Q: What does DFT-HSE06 give for the (100) surface of Sr2TeH2 in I4/mmm (12.3 Å film)?
A: The calculated minimum direct band gap is 0.824 eV.

Task: estimate the DFT-PBEsol result for monoclinic GdY3Al4O12 in No. 6.
Answer: net spin moment 0.35 μB per atom

Q: What does HSEsol give for rhombohedral ordered In0.5Ga0.5P in No. 166?
A: The calculated maximum bandgap in the neighbourhood of the Fermi energy is 0.586 eV and the calculated E_LUMO − E_HOMO is 0.586 eV.
As measured, In0.5Ga0.5P (alloy, F-43m) has a band gap of 1.9 eV (298 K, direct, random alloy (disordered Ga/In)).

Task: estimate the r2SCAN+rVV10 and r2SCAN result for orthorhombic MoP2O8 in No. 18 (remark: signs depend on the cell's orientation).
Answer: piezoelectric coefficient e14 0.00 C/m², piezoelectric coefficient e25 0.05 C/m² and piezoelectric coefficient e36 0.01 C/m²